r²SCAN predicts that As1 Au14 Sn1 (#38) has a gold 5d occupation number per atom of 9.7, a barycentre of the filled part of the Au 5d band referenced to the Fermi energy of -4.35 eV, a tin 5s occupation number per atom of 1.6, a barycentre of the filled part of the Sn 5s band referenced to the Fermi energy of -7.39 eV, a tin 5p occupation number per atom of 2.7 and a barycentre of the filled part of the Sn 5p band referenced to the Fermi energy of -4.54 eV.
r2SCAN+rVV10 gives Au3 Bi3 Sn2 (#63) a DOS at the Fermi level of 0.39 per eV per atom.
r2SCAN+rVV10 predicts that germanous oxide (#129) has a largest normal-mode wavenumber at the simulation cell's Brillouin-zone center of 575.2 cm⁻¹.
r2SCAN+rVV10 predicts that the Cu4 S4 Ti1 (001) surface (#121) has a surface formation energy of 0.50 J/m2.
r²SCAN gives Ce1 O8 Pa2 Pb1 (#119) an ab-plane effective electron mass of 13 m0 and a c-axis electron effective mass of 12 m0.
r2SCAN+rVV10 with HSE06 band edges predicts that a Te-on-Sb substitution (Te<sub>Sb</sub>) in S3 Sb1 Y1 (#11) (at the allowed chemical potentials that minimize its formation energy) (remark: further charges may be stable) has a formation energy in the +1 charge state with the Fermi level at the valence band maximum of -0.05 eV, a formation energy in the 0 charge state with the Fermi level at the valence band maximum of 0.79 eV and a formation energy in the -1 charge state with the Fermi level at the valence band maximum of 1.62 eV.
HSE predicts that PdF2 (Pa-3) has a theoretical E<sub>g</sub> of 3.02 eV.
revTPSS gives Cs2CuNbSe4 (Fddd) a theoretical E<sub>g</sub> of 1.77 eV.